r2SCAN meta-GGA gives Ta<sub>12</sub>Nb<sub>12</sub>Sn<sub>7</sub>C<sub>12</sub> in P-6m2 a unit cell volume (Z = 1) of 650.2 Å³.